We ran DFT-HSE06 on ZnSi$_5$As$_2$ (No. 115) and found that its unit cell volume (Z = 1) is 167.1 Å³.

When Zr$_2$HfO$_6$ (No. 74) is calculated with DFT-r2SCAN, the volume of the conventional unit cell (36 atoms) is 512.6 Å³.

When In$_2$AlGaCo$_3$ (No. 12) is calculated with DFT-r2SCAN, the unit-cell volume (14 atoms) is 208.3 Å³.

We ran LAK on CdCaO$_2$ (No. 123) (remark: doubtful) and found that its unit cell volume is 55.60 Å³ and its number of atoms in the cell is 4.

When SrCd$_2$S$_3$ (No. 71) is calculated with DFT-PBEsol, the cell volume V is 262.9 Å³ and the number of formula units Z is 2.

We ran PBE0 on GaZn$_3$ScSe$_6$ (No. 160) and found that its volume of the unit cell (hexagonal axes, 33 atoms) is 783.8 Å³.

We ran DFT-r2SCAN on ZnPd$_{15}$Fe$_4$ (No. 123) and found that its unit cell volume is 288.0 Å³ and its number of atoms in the cell is 20.

When AgCuSb (F-43m) is calculated with HSE12+SOC, the conventional cell volume is 236.5 Å³ and the number of atoms in the cell is 12.

When ordered Hf$_{0.5}$Ti$_{0.5}$O$_2$ (No. 13) is calculated with PET-MAD-S 1.6 (machine-learned potential), the unit cell volume is 152.4 Å³ and the number of atoms in the cell is 12.

When Al$_2$Cu$_3$Ti (No. 123) is calculated with DFT-HSE06, the cell volume V is 81.65 Å³ and the number of formula units Z is 1.

We ran DFT-PBEsol on B$_4$N$_3$P (No. 25) and found that its volume of the unit cell is 57.50 Å³ and its number of atoms in the cell is 8.

When CuV$_5$ (No. 65) is calculated with DFT-PBEsol, the unit cell volume is 152.1 Å³ and the number of formula units Z is 2.

We ran DFT-r2SCAN on AlSc$_3$N (No. 221) and found that its cell volume V is 85.40 Å³, its number of formula units Z is 1 and its volume per atom is 17.08 Å³.

When Pt3SSe5 (Cm) is calculated with DFT (LDA), the unit cell volume (Z = 2) is 347.9 Å³.

When SnTlCl$_5$ (No. 12) is calculated with r2SCAN+rVV10, the volume of the unit cell (Z = 4) is 758.2 Å³.

We ran HSE03 on RuMgGe$_2$O$_6$ (No. 12) and found that its volume of the unit cell is 219.5 Å³ and its number of formula units Z is 2.